DFT results

r2SCAN gives Pd8Si2Bi (C2/m) a 450 nm reflectance of 52 %, a 550 nm reflectance of 55 %, a 633 nm reflectance of 57 % and a 650 nm reflectance of 58 %.
r2SCAN+rVV10 gives Ca2YHfSb4 (P2/m) a 450 nm reflectance of 27 %, a 550 nm reflectance of 36 %, a 633 nm reflectance of 43 % and a 650 nm reflectance of 43 %.